First-principles data

Within DFT (r2SCAN), Sc3Zn in Immm, orthorhombic is found to have an average Zn Bader charge of -2.13 e.
Cr2Na3PuS6 in C2/m, monoclinic was studied in DFT (r2SCAN), where its average Na Bader charge equals 0.86 e, its average Cr Bader charge equals 1.41 e, its average Pu Bader charge equals 1.80 e and its average S Bader charge equals -1.20 e.
Within DFT (r2SCAN), DyNa3S6Y2 in C2/m, monoclinic is found to have an average Na Bader charge of 0.87 e, an average Dy Bader charge of 1.96 e, an average Y Bader charge of 2.03 e and an average S Bader charge of -1.44 e.
Within r²SCAN+U, CrHfTiO6 in P42nm is found to have an average Cr Bader charge of 2.12 e, an average Hf Bader charge of 2.74 e, an average Ti Bader charge of 2.42 e and an average O Bader charge of -1.21 e.
Within r²SCAN+U+rVV10, CsZnCrCl6 in P312 is found to have an average Cs Bader charge of 0.90 e, an average Zn Bader charge of 1.23 e, an average Cr Bader charge of 1.67 e and an average Cl Bader charge of -0.63 e.
Li3PuSe8Y3 in R-3m, rhombohedral was studied in r²SCAN+rVV10, where its average Li Bader charge equals 0.91 e, its average Y Bader charge equals 1.96 e, its average Pu Bader charge equals 1.81 e and its average Se Bader charge equals -1.30 e.
Mg5Pd6Ti in Cmmm, orthorhombic was studied in DFT (r2SCAN), where its average Mg Bader charge equals 1.58 e, its average Ti Bader charge equals 1.50 e and its average Pd Bader charge equals -1.57 e.
Within DFT (r2SCAN), AgMg2Sn in P4/mmm, tetragonal is found to have an average Mg Bader charge of 1.52 e, an average Ag Bader charge of -1.34 e and an average Sn Bader charge of -1.71 e.
Within DFT (r2SCAN), AuCa2P in Amm2, orthorhombic is found to have an average Ca Bader charge of 1.42 e, an average Au Bader charge of -1.25 e and an average P Bader charge of -1.59 e.
Td-tantalum iridium telluride was studied in r²SCAN+rVV10, where its average Ir Bader charge equals -0.53 e, its average Ta Bader charge equals 1.43 e and its average Te Bader charge equals -0.22 e.
Cr5GeRh6 in Immm, orthorhombic was studied in DFT (r2SCAN), where its average Cr Bader charge equals 0.85 e, its average Rh Bader charge equals -0.76 e and its average Ge Bader charge equals 0.31 e.
Within r²SCAN+rVV10, AgClO4Pb4 in P4/n, tetragonal is found to have an average Ag Bader charge of 0.57 e, an average Pb Bader charge of 1.25 e, an average O Bader charge of -1.21 e and an average Cl Bader charge of -0.72 e.
C9H20Br5N in I-4, tetragonal was studied in r²SCAN+rVV10, where its average C Bader charge equals 0.09 e, its average H Bader charge equals 0.05 e, its average N Bader charge equals -1.00 e and its average Br Bader charge equals -0.14 e.
AuInPd3Sr in P-6m2, hexagonal was studied in DFT (r2SCAN), where its average Sr Bader charge equals 1.44 e, its average Pd Bader charge equals -0.45 e, its average Au Bader charge equals -0.58 e and its average In Bader charge equals 0.48 e.
KPdSe3U in Cmcm, orthorhombic was studied in r²SCAN+rVV10, where its average K Bader charge equals 0.82 e, its average Pd Bader charge equals -0.14 e, its average U Bader charge equals 1.93 e and its average Se Bader charge equals -0.87 e.
Within r²SCAN+U, K5U2Cl12 in C2/m is found to have an average K Bader charge of 0.87 e, an average U Bader charge of 2.34 e and an average Cl Bader charge of -0.75 e.
AuIn in Cmcm was studied in DFT (r2SCAN), where its average Au Bader charge equals -0.76 e and its average In Bader charge equals 0.76 e.
SrPdAgSi2 in I-4m2 was studied in DFT (r2SCAN), where its average Sr Bader charge equals 1.39 e, its average Pd Bader charge equals -0.69 e, its average Ag Bader charge equals -0.38 e and its average Si Bader charge equals -0.16 e.
Within r²SCAN+rVV10, K3Bi2PuTe6 in C2/m is found to have an average K Bader charge of 0.79 e, an average Bi Bader charge of 0.91 e, an average Pu Bader charge of 1.62 e and an average Te Bader charge of -0.97 e.
FrPdPo in C2/m was studied in r²SCAN+rVV10, where its average Fr Bader charge equals 0.73 e, its average Pd Bader charge equals -0.34 e and its average Po Bader charge equals -0.40 e.
Within DFT (r2SCAN), Al3CuRh2Zr3 in P-62m, hexagonal is found to have an average Zr Bader charge of 1.57 e, an average Rh Bader charge of -2.38 e, an average Cu Bader charge of -2.55 e and an average Al Bader charge of 0.87 e.
Cr2RuV3 in P4/mmm, tetragonal was studied in DFT (r2SCAN), where its average V Bader charge equals 0.67 e, its average Cr Bader charge equals -0.38 e and its average Ru Bader charge equals -1.24 e.
Within r²SCAN+rVV10, Sr2P in Cmce is found to have an average Sr Bader charge of 1.07 e and an average P Bader charge of -2.15 e.
Within r²SCAN+U, Ba2CuO6Os in I4/mmm, tetragonal is found to have an average Ba Bader charge of 1.61 e, an average Cu Bader charge of 1.26 e, an average Os Bader charge of 2.50 e and an average O Bader charge of -1.16 e.